Computed values

Task: estimate the PBEsol with the coupling to phonons result for low-temperature covellite (CuS).
Answer: electronic heat capacity coefficient γel 1.74 mJ/(mol K²)

Q: What does mBEEF give for Bi1 In1 [P4/nmm] ((110) in-plane biaxial strain of +2.4%, no out-of-plane cell relaxation)?
A: The mean biaxial stress (tension positive) is 1.293 GPa.